Computed values

Al4B2N2AsP3 (space group P1) by r2SCAN meta-GGA => volume of the unit cell 170.7 Å³, number of formula units Z 1, volume per atom 14.23 Å³
LaCdTiNbO7 (space group Imma) by DFT (PBEsol) => volume of the unit cell 553.5 Å³, number of formula units Z 4
C5Cl3BrOS (space group P21/c) by rVV10 => volume of the unit cell 849.7 Å³, number of formula units Z 4, volume per atom 19.31 Å³
Ir7In (space group Fm-3m) by HSE06 hybrid DFT => volume of the unit cell 467.7 Å³, number of atoms in the cell 32
HfRuFeSi (space group Imm2) by HSE06 hybrid DFT => volume of the unit cell 108.9 Å³, number of atoms in the cell 8, volume per atom 13.61 Å³
ZnGeN2 (space group Pmc2_1) by r2SCAN meta-GGA => volume of the unit cell (Z = 2) 91.04 Å³
NiPt3GeSi3 (space group Pm) by DFT (PBE) => volume of the unit cell (8 atoms) 120.0 Å³
ordered TaSi0.5Ge0.5 (space group Pmc2_1) by DFT (PBEsol) => volume of the unit cell 126.4 Å³, number of atoms in the cell 8